crystal	space group	method	remark	net moment [μB/formula unit]
LaTaCuSi	#38	r²SCAN	the magnetic order is undecided	0.09
MgCdZnCuO4	#6	LDA	another spin order may be lower	0.92
CsMo2TcS3	#11	r²SCAN	-	0.00
NaFe(TeO3)2	#61	r²SCAN+U	-	0.00
CrTl	#227	GGA-PBEsol	-	0.00
Hf3MnO	#221	PBEsol+SOC	another spin order may be lower	2.54
barium chromate(V) (Ba3Cr2O8)	#166	r²SCAN0	in its own antiferromagnetic order	0.00
CrNi2	I4/mmm	r²SCAN	-	0.54
Zr3Ir3SiP2	#62	r²SCAN	-	0.00
Cu3HfTe3I	R3m	r²SCAN+rVV10	-	0.00
ScGa3O6	#11	HSE	-	0.00
In2GeSe2	#160	r²SCAN	-	0.00
Li4MoO5	#2	r²SCAN	-	0.00
K2NaAlH5	#8	r²SCAN	-	0.00
PrBi2O4Br	#123	r²SCAN	4f moments left out	0.00
Fe2Al3	I4/mmm	r²SCAN	-	0.00
Co2PtNi	#65	revTPSS	another spin order may be lower	4.58
CoPd3	#129	HSE	another spin order may be lower	3.24
KTlPb2Te4	#121	r²SCAN	-	0.00
Ti2SnO6	C2/m	HSE	-	0.00
CrVO3F	Cmcm	r²SCAN	another spin order may be lower	4.00
ScVSi	P4/nmm	optB88-vdW	-	0.44
L12 Fe3Pt	-	LDA	-	7.55
Li29MgZnO(CN2)15(NH2)	#8	r²SCAN+rVV10	-	0.00